- InGaTe$_{5}$ (Cmc2$_{1}$): revPBE0 (remark: doubtful: it includes the strain energy of another functional's geometry) E$_{mix}$ (ref. In$_{2}$Te$_{5}$ and Ga$_{2}$Te$_{5}$, both Cc) 9.275 meV atom⁻¹